HSE06 hybrid DFT run on Sn0.375Cd0.625Se (P6_3mc), substitutionally disordered alloy (remark: The cell didn't keep the structure that is given, since its atoms moved up to 2.0 Å from their sites and it was strained by 6%, so its values are those of a distorted form) finished: calculated band gap = 1.53 eV
MS0 run on Ti3GeN2 (P6_3/mmc), (11-20)-plane biaxial strain: -0.75% finished: calculated band gap = 0.00 eV
HSE06 hybrid DFT run on C14H14O4 (P2_1) finished: calculated band gap = 4.98 eV
HSE06 hybrid DFT run on KSrPdAg (Amm2) finished: calculated band gap = 0.00 eV
SCAN+rVV10 run on hcp Al (P6_3/mmc) finished: calculated band gap = 0.00 eV [measured: Al (phase not stated): band gap = 0 eV (a metal, no gap)]
r2SCAN meta-GGA run on Sr2CaNi9 (R-3m) finished: calculated band gap = 0.00 eV
DFT (PBEsol) run on ZrSi2 (Cmcm) finished: calculated band gap = 0.00 eV [measured: band gap = 0 eV (metallic, no gap)]
HSE06 hybrid DFT run on Cu7AgP4 (P-43m) finished: calculated band gap = 0.00 eV